DFT results

- RbK(NH₂)₂ in No. 6: r²SCAN+rVV10 exfoliation energy per unit area 19.9 meV/Å^2, E_exfol/atom 44 meV per atom, vacuum level difference between the two sides of the monolayer 0.11 eV, monolayer thickness excluding van der Waals radii 4.64 Å, bulk layer spacing d 6.20 Å
- Ba₂CuO₂Cl in No. 166: r²SCAN bulk modulus 47 GPa
- HgCdNiF6 in P-31c: HSE calculated band gap 3.5 eV
- CsAlAsH in No. 156, +2.4% biaxial strain in the (0001) plane: DD-r²SCANH calculated smallest direct gap 2.859 eV